Simulation summary

* tetragonal Ga₃AgPt₁₂ in No. 123: r2SCAN Pt 5d contribution to N(EF) in states per eV per Pt atom 0.97, Ag 4d contribution to N(EF) in states per eV per Ag atom 0.29, Ga 4s contribution to N(EF) in states per eV per Ga atom 0.18, Ga 4p contribution to N(EF) in states per eV per Ga atom 0.11
* Ba2Pt6SnGe in C2/m: r2SCAN CIELAB lightness L* 78, CIELAB a* (+ red, − green) 0.00, b* 0.00, CIE 1976 a,b chroma 0.00
* anti-ThCr2Si2-type Gd₂BiO₂(001)/B1 MgO(100) stack, fit 2: r2SCAN+rVV10 (remark: this method failed a lab check: work of separation) work of separation 0.316 J m⁻²
* monoclinic AuAgRb₄Sb₂ in No. 12: r2SCAN+rVV10 principal component of the electric field gradient at the rubidium site -2.06 ×10²¹ V/m², ηQ(Rb) 0.24, magnitude of the Rb quadrupole coupling constant 6.65 MHz, highest Rb NQR frequency 3.36 MHz, principal component of the electric field gradient at the silver site -20.4 ×10²¹ V/m², ηQ(Ag) 0.06
* monoclinic Be₃(AsO₄)₂·2H₂O in No. 15: r2SCAN n(O 2p) per atom summed over filled states 5.0, centre of gravity of the occupied O 2p states with respect to the top of the valence band -2.61 eV
* orthorhombic GaIrRuY₂ in No. 44: r2SCAN formation energy from the elements -0.73 eV atom⁻¹
* cubic SnFeMnTa in No. 216: r2SCAN bulk modulus K 145 GPa
* trigonal Hg₂LiRb₃F₉ in No. 164: r2SCAN ⟨q_Bader⟩(Rb) 0.91 e, ⟨q_Bader⟩(Li) 0.93 e, ⟨q_Bader⟩(Hg) 1.42 e, ⟨q_Bader⟩(F) -0.72 e
* monoclinic Cr₄NiZnO₈ in No. 8: r2SCAN+U shifted to the HSE06 gap direct optical absorption onset E_onset at 1 μm⁻¹ 3.91 eV, calculated onset energy in excess of the band gap Eg 0.04 eV, direct optical absorption onset E_onset at 10 μm⁻¹ 4.73 eV, α_dir(589 nm) 0.00 per μm, maximum theoretical PV efficiency for a 0.5-micrometer-thick absorber (direct absorption only) 0.1 %
* orthorhombic VCuK₂Se₂S₂ in No. 43: r2SCAN shear modulus 8 GPa, E-modulus 22 GPa
* trigonal RuRbAsO₆ in No. 149: r2SCAN m* of holes parallel to the (001) plane 1.5 m₀, hole effective mass along [001] 22 m₀
* AlN, Feᵢ migration, charge state 0, unpaired electrons: 2: HSE06 (remark: 2 of the search's elastic bands or relaxations gave no result, which could hide a lower path; r2SCAN's value in the smaller cell, where this and the later corrections are taken, differs from the larger cell's by 0.24 eV; this method missed its lab check) E_mig (within the (0 0 1) plane) 1.09 eV
* orthorhombic NiCoGe(110) in No. 26, 10.0-Å-thick slab: HSE06 magnetization M 0.61 Bohr magnetons per atom
* BiVO(PO4) in P-1, at 300 K: r2SCAN+U lattice component of thermal conductivity (κl) 5.2 W m⁻¹ K⁻¹, monoisotopic lattice thermal conductivity 5.2 W m⁻¹ K⁻¹, lattice thermal conductivity at a grain size of 100 nm 3.2 W m⁻¹ K⁻¹, lattice thermal diffusivity 2.3 mm²/s, CV/V 2.28 MJ/(m³ K), heat-capacity-weighted anharmonic phonon linewidth as a percentage of frequency 1.6
* a-(ZnO)₀.₆₇₅(Ga₂O₃)₀.₃₂₅: r2SCAN+rVV10 (remark: a learned potential made the glass) phonon heat capacity Cv(500 K) in the harmonic approximation 0.575 J/(g K), phonon heat capacity Cv(600 K) in the harmonic approximation 0.593 J/(g K)
* Ba2CuPaS5 in Cmc21: r2SCAN+rVV10 E_above_hull 0.0 meV atom⁻¹, crystal binding energy relative to isolated atoms 5.34 eV atom⁻¹, ρ 5.28 g/cc, energy of formation including the spin-orbit interaction -1.916 eV atom⁻¹
* orthorhombic In₆Mg₅Ca in No. 71: r2SCAN (remark: metallic, and in good metals electrons carry most of the heat) K/G 2.21, speed of longitudinal sound waves 3.78 km s⁻¹, transverse speed of sound 2.01 km s⁻¹, average sound velocity 2.24 km s⁻¹, Debye temperature (ΘD) 233 K, minimum lattice thermal conductivity 0.53 W m⁻¹ K⁻¹
* orthorhombic TiVAs₂ in No. 26, with the lattice vectors of VCrAs₂: MACE-MPA-0 (machine-learned potential) bulk modulus K 200 GPa
* orthorhombic ordered Hg₀.₆Zn₀.₄Te in No. 22, arsenic dopant on a tellurium site (site 2 of 3), site fraction 1/15: HSE06 calculated max. energy gap near EF 0.561 eV, calculated E_LUMO − E_HOMO 0.000 eV
* orthorhombic ZnP₂ in No. 33, n-type conduction: r2SCAN+SOC peak τ-scaled power factor σS²/τ at room temperature 10 ×10¹⁰ W/(m K² s), peak τ-scaled power factor σS²/τ at 600 K 28 ×10¹⁰ W/(m K² s), peak τ-scaled power factor σS²/τ at 900 K 44 ×10¹⁰ W/(m K² s)
* tetragonal PtCoCa₂N in No. 123: r2SCAN d ln M/d ln V 0.77, incompressibility K 86.5 GPa
* monoclinic LuEuLiSe₃ in No. 12: r2SCAN average atomic basin volume of lithium from Bader analysis 3.9 Å3, average atomic basin volume of europium from Bader analysis 20.8 Å3, average atomic basin volume of lutetium from Bader analysis 14.5 Å3, average atomic basin volume of selenium from Bader analysis 35.2 Å3
* trigonal Al₅GaP₆ in No. 156: r2SCAN lowest q = 0 optical phonon frequency ν_opt (minus sign if imaginary) 60.79 cm-1, Tr(κL)/3 at room temperature 55.23 W m⁻¹ K⁻¹, phonon thermal conductivity perpendicular to the c-axis at room temperature 66.99 W m⁻¹ K⁻¹, average lattice thermal conductivity of the isotopically pure crystal at room temperature 55.86 W m⁻¹ K⁻¹
* monoclinic LuNaAs₂O₇ in No. 5: HSE06 calculated energy gap 5.68 eV
* amorphous 90.3SiO<sub>2</sub>-7.2TiO<sub>2</sub>-2.6Al<sub>2</sub>O<sub>3</sub> (mol%): r2SCAN+rVV10 (remark: a learned potential made the glass; this method failed its lab check; its conductivities tend to be low) κAF(600 K) 1.12 W m⁻¹ K⁻¹
* rhombohedral Ru₄Zr₃Sb in No. 166: r2SCAN ε2 at 0.5 eV excluding the intraband (Drude) term 18, ε2 at 0.75 eV excluding the intraband (Drude) term 9.8, ε2 at 1 eV excluding the intraband (Drude) term 11, ε2 at 1.25 eV excluding the intraband (Drude) term 21, ε2 at 1.5 eV excluding the intraband (Drude) term 28, ε2 at 2 eV excluding the intraband (Drude) term 20
* AlGa3S6 in Cm: LDA (remark: doubtful) me* 0.49 m₀
* wurtzite-derived MgGeN₂: r2SCAN+rVV10 V/N 11.7 Å3/atom
* K2PuBr2Cl4 in C2/m: r2SCAN+U average atomic basin volume of potassium from Bader analysis 23.3 Å3, average atomic basin volume of plutonium from Bader analysis 18.2 Å3, average atomic basin volume of bromine from Bader analysis 42.2 Å3, average atomic basin volume of chlorine from Bader analysis 35.4 Å3
* orthorhombic AlZn₂O₂N in No. 36, temp. 300 K: r2SCAN median phonon MFP for thermal transport 240 nm, median vg of heat-carrying phonons 3.3 km s⁻¹, median lifetime of the phonons responsible for heat conduction 56 ps
* monoclinic Al₂Cu₆CoAg₃ in No. 8, with the lattice vectors of Ru₃CoCu₆Al₂: r2SCAN magnetization M 0.15 Bohr magnetons per atom
* hexagonal ZnYSi in No. 194: r2SCAN Y 4d contribution to N(EF) in states per eV per Y atom 0.98, Zn 3d contribution to N(EF) in states per eV per Zn atom 0.016, Si 3p contribution to N(EF) in states per eV per Si atom 0.12